Calculated properties

We ran DFT (PBEsol) on GdPtSb in F-43m and found that its unit cell volume (Z = 4) is 283.6 Å³.

When GeSi4C5 in R3m is calculated with DFT (PBE), the conventional cell volume (hexagonal axes) is 324.8 Å³ and the number of atoms in the cell is 30.